First-principles data

Compound & Case & Method & Work function φ [eV] \\
\hline
Th-Pb compound ThPb$_3$ & film, in (111) orientation,, thickness ~11 Å, Sn replacing the outermost Pb atoms & GGA-PBEsol & 3.89 \\